Computed values

Crystal; Space group; Functional; Result
PbBeGeO₄; Cc, #9; at 0 K, PBEsol; "largest linear electro-optic coefficient at constant strain 9.55 pm/V; largest n³r at constant strain 81.3 pm/V; maximum clamped n³r/ε (ε along the applied field) 3.67 pm/V"
VO₂F; P1, #1; at 0 K, r2SCAN; "largest linear electro-optic coefficient at constant strain 77.29 pm/V; clamped n³r along the optimal direction 958.9 pm/V; maximum clamped n³r/ε (ε along the applied field) 39.12 pm/V"
Ca₃Ga₂TiO₈; Pc, #7; at 0 K, r2SCAN; "largest linear electro-optic coefficient at constant strain 14.40 pm/V; clamped n³r along the optimal direction 120.2 pm/V; maximum clamped n³r/ε (ε along the applied field) 3.63 pm/V"
KCd(CO3)F; P-6c2; at 0 K, r2SCAN; "largest linear electro-optic coefficient at constant strain 3.31 pm/V; clamped n³r along the optimal direction 14.3 pm/V; maximum clamped n³r/ε (ε along the applied field) 1.63 pm/V"
ScAl₃N₄; Pmn2₁, #31; at 0 K, r2SCAN; "largest linear electro-optic coefficient at constant strain 0.83 pm/V; clamped n³r along the optimal direction 8.6 pm/V; maximum clamped n³r/ε (ε along the applied field) 0.78 pm/V"
Cs₂KSbF₆; R3, #146; at 0 K, r2SCAN; "largest linear electro-optic coefficient at constant strain 3.62 pm/V; clamped n³r along the optimal direction 13.1 pm/V; maximum clamped n³r/ε (ε along the applied field) 1.58 pm/V"
Ba₂PbBrCl₅; Cm, #8; at 0 K, r2SCAN; "largest linear electro-optic coefficient at constant strain 19.36 pm/V; clamped n³r along the optimal direction 115.2 pm/V; maximum clamped n³r/ε (ε along the applied field) 6.33 pm/V"
LiGaS₂; Pna2₁, #33; at 0 K, r2SCAN; "largest linear electro-optic coefficient at constant strain 1.38 pm/V; largest n³r at constant strain 13.7 pm/V; clamped n³r/ε in the optimal direction (ε parallel to the applied field) 1.81 pm/V"
Li₂SiO₃; Cmc2₁, #36; at 0 K, r2SCAN; "largest linear electro-optic coefficient at constant strain 2.14 pm/V; largest n³r at constant strain 9.0 pm/V; clamped n³r/ε in the optimal direction (ε parallel to the applied field) 1.24 pm/V"
Zn₄SbPI₂; Pc, #7; at 0 K, r2SCAN+rVV10; "largest linear electro-optic coefficient at constant strain 8.07 pm/V; clamped n³r along the optimal direction 150.6 pm/V; maximum clamped n³r/ε (ε along the applied field) 11.90 pm/V"
CsKCl₂F₂; I4mm, #107; at 0 K, r2SCAN; "largest linear electro-optic coefficient at constant strain 12.40 pm/V; largest n³r at constant strain 73.4 pm/V; clamped n³r/ε in the optimal direction (ε parallel to the applied field) 7.76 pm/V"
LiBeB₂N₃; Cm, #8; at 0 K, r2SCAN; "largest linear electro-optic coefficient at constant strain 5.52 pm/V; largest n³r at constant strain 45.6 pm/V; clamped n³r/ε in the optimal direction (ε parallel to the applied field) 6.23 pm/V"